Simulation summary

1. AuCa2NPt (P4/mmm, #123): PBEsol unit cell volume (5 atoms) 93.67 Å³, volume per atom 18.73 Å³
2. Al2Se4Sr (I422, #97): r²SCAN unit cell volume 378.7 Å³, number of atoms in the cell 14
3. Cd2O5Zn3 (R3m, #160): SevenNet-0 (machine-learned potential) unit cell volume (hexagonal axes) 424.5 Å³, number of formula units Z 3
4. HgSeSnTe (Pm, #6): PET-OMat-S (machine-learned potential) unit cell volume 116.8 Å³, number of atoms in the cell 4, volume per atom 29.21 Å³
5. AuCuTe2 (R-3m, #166): PBEsol unit cell volume (hexagonal axes, 12 atoms) 256.9 Å³
6. Al2LiRh (Fm-3m, #225): PBEsol unit cell volume 214.1 Å³, number of atoms in the cell 16, volume per atom 13.38 Å³
7. Ag4AuNi (P4/mmm, #123): HISS unit cell volume 98.13 Å³, number of formula units Z 1, volume per atom 16.35 Å³
8. Sc3TaO7 (C2221): MACE-MPA-0+D3(BJ) (machine-learned potential) unit cell volume 515.9 Å³, number of formula units Z 4, volume per atom 11.72 Å³
9. YSc2Au3 (P4/mmm): PBEsol unit cell volume 120.0 Å³, number of atoms in the cell 6
10. ILa5Pb3 (P6_3/mcm, #193): PBE unit cell volume 607.7 Å³, number of formula units Z 2, volume per atom 33.76 Å³
11. Cu13Ni3 (Amm2, #38): r²SCAN unit cell volume (Z = 2) 359.0 Å³, volume per atom 11.22 Å³
12. CaPtSn (P4/nmm, #129): LDA unit cell volume 138.1 Å³, number of atoms in the cell 6
13. Sb3Sc3ZnZr2 (P6_3/mcm, #193): r²SCAN+rVV10 unit cell volume (Z = 2) 376.6 Å³
14. ScYN2 (R-3m): r²SCAN unit cell volume (hexagonal axes) 313.2 Å³, number of atoms in the cell 24
15. MgPdZn2 (Fm-3m, #225): PET-OMat-S (machine-learned potential) unit cell volume 246.8 Å³, number of formula units Z 4, volume per atom 15.43 Å³
16. BaMg3Zn2 (P6/mmm, #191): r²SCAN unit cell volume 151.1 Å³, number of atoms in the cell 6, volume per atom 25.19 Å³